With PET-OMat-S+D3(BJ) (machine-learned potential), we obtain for orthorhombic CsTlP₂S₆ (Imm2) a unit-cell volume (Z = 2) of 537.7 Å³ and a volume per atom of 26.89 Å³.
With r2SCAN meta-GGA, we obtain for triclinic Li₂Mo₃S₄ (P1̄) a unit-cell volume (18 atoms) of 297.7 Å³.
Calculations on monoclinic TiRhCl₆ (C2) with MACE-MPA-0+D3(BJ) (machine-learned potential) yield a unit-cell volume (16 atoms) of 367.2 Å³.
With DFT-LDA, we obtain for orthorhombic GaBiO₄ (Cmmm) a unit-cell volume (12 atoms) of 138.8 Å³ and a volume per atom of 11.56 Å³.